* La2Y3Si4 in P21/c, (001) surface, ending in half a plane of Y over La: DFT (r2SCAN) vertical relaxation of surface yttrium (negative towards the centre of the slab) -0.17 angstrom
* CoNa₄O₄ in No. 2, (110)-oriented surface, top layer Na, then O: r²SCAN+U vertical relaxation of surface sodium (negative towards the centre of the slab) -0.62 angstrom